formula	symmetry	case	method	remark	result	measured
NaOCN	R3m	-	r²SCAN	-	crystallographic density Dx 1.94 g/cm^3; ΔE vs. competing phases 79 meV atom⁻¹; cohesive energy 5.12 eV atom⁻¹	density 1.937 g/cm³ (F5_1 type)
Ge2 Pu1	I4₁/amd	-	r²SCAN	-	largest local spin moment inside an integration sphere 5.08 μ_B	-
NaMgAlIrO6	C2	-	r²SCAN+rVV10	-	modulus of rigidity 41 GPa	-
Cl7 Ga2 O1 Sb1	P2₁/m	-	r²SCAN+rVV10	-	mean atomic volume 26 Å^3/atom	-
H1 O6 Sr1 Te1 V1	P2₁/c	-	r²SCAN	-	mean Bader charge on strontium atoms 1.69 e; mean Bader charge on vanadium atoms 2.25 e; mean Bader charge on hydrogen atoms 0.64 e; mean Bader charge on tellurium atoms 2.44 e; mean Bader charge on oxygen atoms -1.17 e	-
Cd3 Ir3 Nb2	R-3m	2 + 2 superlattice	optPBE-vdW	-	mean density of states in a window of roughly ±0.4 eV centred on EF 0.558 states/eV per atom	-
NaPb2IO6	P21/c	electrons	HSE06+SOC	-	thermopower at 600 K for a doping level of 1e+18 cm⁻³ -579 μV/K; thermopower at 600 K for a doping level of 1e+19 cm⁻³ -382 μV/K; thermopower at 600 K for a doping level of 1e+20 cm⁻³ -198 μV/K; thermopower at 600 K for a doping level of 1e+21 cm⁻³ -83 μV/K	-
Tm4O4(BO3)Cl	P21/c	-	r²SCAN	-	electric field gradient Vzz at B 2.83 ×10²¹ V/m²; EFG asymmetry parameter η at the B site 0.06; abs(CQ) for B 2.78 MHz; frequency of the uppermost B NQR line 1.39 MHz; electric field gradient Vzz at Cl 3.66 ×10²¹ V/m²; EFG asymmetry parameter η at the Cl site 0.33	-
BaAg2Bi2	I4/mmm	-	r²SCAN+rVV10	-	electric field gradient Vzz at Bi 55.5 ×10²¹ V/m²; EFG asymmetry parameter η at the Bi site 0.00; abs(CQ) for Bi 566 MHz; frequency of the uppermost Bi NQR line 94.3 MHz	-
Au1 Ca2 Co3	R-3m	-2% biaxial strain in the (10-10) plane	r²SCAN	without LO-TO splitting	highest-frequency Γ mode without LO–TO splitting 245 cm^-1	-
Ca2 Fe3 O24 P6 Sb1	R3	-	HSE	-	calculated min. direct gap 3.94 eV; calculated band gap including spin-orbit coupling 3.91 eV	-
AsS2	P-1	-	r²SCAN+SOC	-	S_undoped(900 K) with DOS scattering -143 μV/K	-